At the HSE06 with spin–orbit coupling level, free holes in SiPN$_3$ (P2$_1$) shows an absolute Seebeck coefficient S(T = 900 K) at doping level N = 1e+18 cm⁻³ of 798 uV/K, an absolute Seebeck coefficient S(T = 900 K) at doping level N = 1e+19 cm⁻³ of 599 uV/K, an absolute Seebeck coefficient S(T = 900 K) at doping level N = 1e+20 cm⁻³ of 401 uV/K and an absolute Seebeck coefficient S(T = 900 K) at doping level N = 1e+21 cm⁻³ of 206 uV/K. At the r2SCAN+rVV10 with HSE06 band edges level, the cubic LaAlO$_3$(110)/hexagonal LaSeF(10$\bar{1}$0) heterointerface shows a valence band offset E$_v$(LaAlO$_3$) − E$_v$(LaSeF) of -1.86 eV and a conduction band offset E$_c$(LaAlO$_3$) − E$_c$(LaSeF) of 0.56 eV. At the r2SCAN+U level, MgNiAl$_4$O$_8$ (R3m) shows a Ni NQCC (absolute value) of 0.122 MHz and a highest nuclear quadrupole resonance frequency of nickel of 0.061 MHz. According to r²SCAN, Eu$_3$O$_4$Br (Cmcm) has a slope of E$_g$ versus pressure of 7.8 meV/GPa, a calculated volume deformation potential of the band gap a$_V$ of -0.75 eV, a calculated change in the smallest direct energy gap per unit volumetric strain of -0.75 eV, a d ln M/d ln V of 0.11 and a bulk modulus (K) of 97.1 GPa.